V2RuB2 in Cmmm by the RPA on formation and cohesion (on r2SCAN's orbitals) → compound formation energy from RPA total energies -0.66 eV per atom